Simulation summary

[DFT-r2SCAN] Mo3 Ta4 W2 [#164]: energy above the hull (EAH) = 19 meV atom⁻¹, cohesion energy = 7.34 eV atom⁻¹, Fermi-level density of states = 0.53 per eV per atom, unrenormalised electronic heat capacity coefficient = 11.25 mJ/(mol K²), volumetric mass density = 15.33 g/cm^3, spin-orbit-corrected formation energy per atom = -0.154 eV atom⁻¹